First-principles data

r2SCAN+D4 gives KSi₂P₃ in No. 15 a formation energy from the elements of -0.4 eV/atom.
r²SCAN gives MgPdGa5 in P4/mmm a formation energy from the elements of -0.2 eV/atom.
LDA predicts that Sc₂VPO₈ in No. 119 has a formation energy from the elements of -3.3 eV/atom.
vdW-DF2 predicts that AlB3N3Sb in Cm (remark: doubtful: it includes the strain energy of another functional's geometry) has a formation energy from the elements of -0.4 eV/atom.
HSE06 gives ZnSnBi₂ in No. 122 (remark: doubtful: it includes the strain energy of another functional's geometry) a formation energy from the elements of 0.0 eV/atom.
r²SCAN predicts that ScZrMn₃Co in No. 38 has a formation energy from the elements of -0.2 eV/atom.
r²SCAN gives Rb₂NaInI₃Cl in No. 6 a formation energy from the elements of -1.5 eV/atom.
r2SCAN+rVV10 predicts that ScTe₂ in No. 71 has a formation energy from the elements of -1.1 eV/atom.